Computed values

| compound | space group | method | result |
|---|---|---|---|
| hexagonal ZrFeAs | P$\bar{6}$2m, hexagonal | DFT-r2SCAN | D$_{calc}$ 7.76 g/cm3; formation energy with respect to competing phases 116 meV/atom; cohesive energy of the solid 5.18 eV/atom; total DOS at the Fermi energy 0.38 per eV per atom |
| rhombohedral NiTcO$_{3}$ | R$\bar{3}$, rhombohedral | PBE+U | D$_{calc}$ 6.41 g/cm3 |
| tetragonal AcRu$_{2}$In$_{2}$B | P4/mmm, tetragonal | DFT-r2SCAN | D$_{calc}$ 9.55 g/cm3; formation energy with respect to competing phases 37 meV/atom; cohesive energy of the solid 4.94 eV/atom; total DOS at the Fermi energy 0.26 per eV per atom |
| tetragonal Lu$_{2}$Pt$_{2}$Sn | P4$_{2}$/mnm, tetragonal | DFT-r2SCAN | D$_{calc}$ 13.72 g/cm3; formation energy with respect to competing phases 37 meV/atom; cohesive energy of the solid 5.85 eV/atom; total DOS at the Fermi energy 0.42 per eV per atom |